Calculated properties

## CuGeO3 (No. 62)
r2SCAN+U results
maximum altermagnetic spin splitting: 0.12 eV
average altermagnetic spin splitting: 0.017 eV
stabilization energy of the best altermagnetic state over the best non-altermagnetic state: 1.4 meV per magnetic atom

## FeRuO4 (No. 109)
r²SCAN results
maximum altermagnetic spin splitting: 0.67 eV
average altermagnetic spin splitting: 0.130 eV
stabilization energy of the best altermagnetic state over the best non-altermagnetic state: 46.8 meV per magnetic atom

## ZnCoO2 (No. 33)
r2SCAN+U results
maximum altermagnetic spin splitting: 0.04 eV
average altermagnetic spin splitting: 0.008 eV
stabilization energy of the best altermagnetic state over the best non-altermagnetic state: 2.5 meV per magnetic atom

## Cu3(PO4)2 (No. 14)
r²SCAN results
maximum altermagnetic spin splitting: 0.09 eV
average altermagnetic spin splitting: 0.011 eV
stabilization energy of the best altermagnetic state over the best non-altermagnetic state: 0.2 meV per magnetic atom